Simulation summary

Q: What does r²SCAN+rVV10 give for Li2MgPaTe4 [P2/m]?
A: The E_f is -1.07 eV/atom.

Q: What does r2SCAN give for Pt5AlSi [P4/mmm]?
A: The real permittivity ε′ at 633 nm is -2.9 and the imaginary part of the dielectric function at 633 nm is 29.